Computed values

| Crystal | Space group | Theory | Remark | Static dielectric constant |
|---|---|---|---|---|
| CsPO$_{2}$F$_{2}$ (cesium difluorophosphate) | Pnma, no. 62 | r2SCAN meta-GGA | - | 4.5 |
| NaCd2GaSe3S | Cm | DFT (PBEsol) | doubtful | 9.7 |